First-principles data

BeZn4S4Te [#160] | HSE06 hybrid DFT | unit cell volume (hexagonal axes): 614.6 Å³ | number of formula units Z: 3
BaCaNCl [#160] | PET-MAD-S 1.6+D3(BJ) (machine-learned potential) | cell volume V (hexagonal axes): 271.6 Å³ | number of atoms in the cell: 12 | volume per atom: 22.64 Å³
Pt3In2Sb [#63] | r2SCAN meta-GGA | volume of the conventional unit cell: 488.4 Å³ | number of atoms in the cell: 24
Sc6AgAl2 [#136] | r2SCAN meta-GGA | volume of the unit cell: 388.8 Å³ | number of atoms in the cell: 18
fluorite-type PtAl2 [Fm-3m] | r2SCAN meta-GGA | unit cell volume: 205.5 Å³ | number of atoms in the cell: 12
delafossite cuprous chromite | r2SCAN+U+rVV10 | cell volume (hexagonal axes, 12 atoms): 129.8 Å³
Cd2CaN2 [#139] | DFT (PBEsol) | unit cell volume: 160.4 Å³ | number of formula units Z: 2 | volume per atom: 16.04 Å³
Heusler Ru2VGa | r2SCAN+rVV10 | cell volume: 211.5 Å³ | number of formula units Z: 4 | volume per atom: 13.22 Å³
orthorhombic bismuth chromite | r2SCAN meta-GGA | unit-cell volume (Z = 4): 232.4 Å³
La2NiPtSi2 [#7] | DFT (PBEsol) | volume of the conventional unit cell: 248.0 Å³ | number of atoms in the cell: 12
Pd8HgGe2 [#12] | MACE-MPA-0 (machine-learned potential) | volume of the conventional unit cell (22 atoms): 353.0 Å³
GaHf3N5 [#12] | r2SCAN meta-GGA | unit cell volume: 454.3 Å³ | number of atoms in the cell: 36